DFT results

* lanthanum zinc germanide (LaZnGe) [P-6m2, no. 187]: DFT-r2SCAN states at the Fermi level per eV per atom of its element (La 5d) 1.25, states at the Fermi level per eV per atom of its element (La 4f) 0.066, states at the Fermi level per eV per atom of its element (Zn 3d) 0.015, states at the Fermi level per eV per atom of its element (Ge 4s) 0.006, states at the Fermi level per eV per atom of its element (Ge 4p) 0.11
* Ag8Cu8Hg8Ge7MoS32 [I-4, no. 82]: DFT-r2SCAN bulk modulus 69 GPa
* Pd2Pt3Ag intermetallic [P-3m1, no. 164]: r2SCAN + spin-orbit coupling orbital moments (spins along c, Ag) 0.000 μB, orbital moments (spins along a, Ag) -0.003 μB
* cesium barium cerium oxide (Cs3Ba2CeO6) [C2/m, no. 12]: DFT-r2SCAN volume 22.2 Å³ per atom
* C14 WFe2: DFT-r2SCAN states at Fermi level with spin-orbit coupling 0.68 per eV per atom, cohesive energy with spin-orbit coupling 5.46 eV/atom
* Ni3Pt4Ga intermetallic [I4/mmm, no. 139]: DFT-r2SCAN density 15.9 g/cm³
* barium strontium bismuth oxide (BaSrBiO4) [I4mm, no. 107]: DFT-r2SCAN mean Bader charge (Ba) 1.55 e, mean Bader charge (Sr) 1.62 e, mean Bader charge (Bi) 2.19 e, mean Bader charge (O) -1.34 e
* TaW3 intermetallic [Cmcm, no. 63]: DFT-r2SCAN vibrational free energy (50 K) 30 meV/atom, vibrational free energy (100 K) 27 meV/atom, vibrational free energy (200 K) 9 meV/atom, vibrational free energy (298 K) -19 meV/atom, vibrational free energy (600 K) -150 meV/atom, vibrational free energy (1000 K) -384 meV/atom
* Sc4As3S [Cmmm, no. 65]: DFT-r2SCAN mean on site force constant (Sc) 114 N/m, mean on site force constant (As) 153 N/m, mean on site force constant (S) 107 N/m
* gallium tantalate [Cmmm, no. 65]: DFT-r2SCAN rms displacement at 298 K (O, a) 0.070 Å, rms displacement at 298 K (O, b) 0.075 Å, rms displacement at 298 K (O, c) 0.065 Å
* MnFe2Ni intermetallic [P4mm, no. 99], (110)-oriented surface, 3.4-Å-thick slab: DFT-r2SCAN density of states within about 0.2 eV of the Fermi level 0.839 states/eV per atom, spin polarisation near the Fermi level -66.15 %, largest spin moment on one atom 3.905 μB
* strontium pyroborate [P21/c, no. 14]: DFT-r2SCAN distance to the next valence band 0.00 eV
* Cu10In7 [C2/m]: DFT-r2SCAN shear modulus 48 GPa, Young's modulus 125 GPa
* copper nickel telluride (Cu2NiTe3) [P21/m, no. 11]: r2SCAN+rVV10 electrons per atom (filled shells, Cu 3d) 9.7, band centre from the Fermi level (filled shells, Cu 3d) -3.00 eV, electrons per atom (filled shells, Ni 3d) 8.9, band centre from the Fermi level (filled shells, Ni 3d) -2.27 eV, electrons per atom (filled shells, Te 5s) 1.9, band centre from the Fermi level (filled shells, Te 5s) -11.56 eV
* YTaGe [P4/nmm]: vdW-DF3-opt2 volume 20.7 Å³ per atom
* Sr(001)–VB(111) interface: r2SCAN+rVV10 work of separation 1.99 J/m², work of adhesion (at most twice the metal's surface energy) 0.84 J/m², contact angle 0 degrees, spacing 2.22 Å